Ba2NiIn in Cm, No. 8
functional: r2SCAN+rVV10
free-carrier plasma frequency: 2.29 eV
√⟨v_F²⟩: 3.04 ×10⁵ m/s
ρ0 × λ: 32.4 ×10⁻¹⁶ Ω m²
minimum plasma energy ħω_p: 1.43 eV
largest principal plasma frequency: 2.78 eV
product of bulk resistivity and mean free path (ρ0λ) along the optimal axis: 22.7 ×10⁻¹⁶ Ω m²

K3AgAl4O8 in P212121, (011) surface
functional: r2SCAN+rVV10
γ_surf: 1.30 J m⁻²

HfCuZn in P-62m, No. 189, (10-10) slab, thickness t = 5.8 Å
functional: HSE
computed bandgap: 0.00 eV

Sr2Zn3InSn4 in P-4m2, No. 115
functional: r²SCAN
interband imaginary permittivity ε″ at 0.5 eV: 17
interband imaginary permittivity ε″ at 0.75 eV: 12
interband imaginary permittivity ε″ at 1 eV: 13
interband imaginary permittivity ε″ at 1.25 eV: 16
interband imaginary permittivity ε″ at 1.5 eV: 20
interband imaginary permittivity ε″ at 2 eV: 27